| formula | space group | functional | zero-frequency electronic refractive index (directional average) |
|---|---|---|---|
| Cd2InGa3O8 | R-3m | DFT (PBEsol) | 2.189 |